Calculated properties

HSE06 hybrid DFT gives IrLu₂Ru (Fm3̄m) (lattice parameters set to Sc₂RuIr values) a bulk elastic modulus of 244 GPa.
r2SCAN meta-GGA gives CuMnRh₆ (P4/mmm) a bulk elastic modulus of 230 GPa.
PET-OMAD-S (machine-learned potential) gives ZrGa2Ge (I4/mmm) a bulk elastic modulus of 103 GPa.
r2SCAN meta-GGA predicts that As₄NiPd₃Ti₃ (Pm) has a bulk elastic modulus of 141 GPa.
r2SCAN meta-GGA predicts that Sr2Nb4O7 (I4/mmm) has a bulk elastic modulus of 176 GPa.
r2SCAN+U predicts that BaLaCoNbO6 (P1) has a bulk elastic modulus of 148 GPa.
r2SCAN meta-GGA predicts that CaMgSn (Pnma) has a bulk elastic modulus of 44 GPa.
r2SCAN meta-GGA predicts that Ag₂CaGa₂ (I4/mmm) has a bulk elastic modulus of 67 GPa.
r2SCAN+rVV10 gives Ba2AlSbTe5 (Cmc21) a bulk elastic modulus of 34 GPa.
r2SCAN+rVV10 gives ordered GeTe₀.₂Se₀.₈ (C2/m) a bulk elastic modulus of 59 GPa.
r2SCAN meta-GGA predicts that Ca₉Mg₄Ni (P6₃/mmc) has a bulk elastic modulus of 25 GPa.
r2SCAN meta-GGA predicts that Pd₄Ru (I4/m) has a bulk elastic modulus of 182 GPa.
r2SCAN+rVV10 predicts that La₅RuTe₄ (I4/m) has a bulk elastic modulus of 53 GPa.
r2SCAN meta-GGA predicts that Ag₅Al₅BaSr (Amm2) has a bulk elastic modulus of 63 GPa.
r2SCAN meta-GGA predicts that Sr3Gd4O9 (R3) has a bulk elastic modulus of 113 GPa.
r2SCAN meta-GGA predicts that Sc4Sb3P (Cmmm) has a bulk elastic modulus of 77 GPa.
r2SCAN meta-GGA predicts that ordered Nb₃In₀.₅Al₀.₅ (Pm3̄) has a bulk elastic modulus of 163 GPa.
r2SCAN+rVV10 predicts that Br₆CdCsY (P312) has a bulk elastic modulus of 14 GPa.
r2SCAN meta-GGA predicts that CCuZr₂ (Cmcm) has a bulk elastic modulus of 152 GPa.
r2SCAN meta-GGA gives O₈PbSi₃ (P3₂21) a bulk elastic modulus of 35 GPa.
r2SCAN meta-GGA gives Fe₄ScZr (F4̄3m) a bulk elastic modulus of 132 GPa.
r2SCAN meta-GGA gives SrCaZn2F8 (I-4) a bulk elastic modulus of 72 GPa.
r2SCAN meta-GGA gives BiPbTl (Imm2) a bulk elastic modulus of 30 GPa.
r2SCAN meta-GGA gives LiPt₂ (Fd3̄m) a bulk elastic modulus of 150 GPa.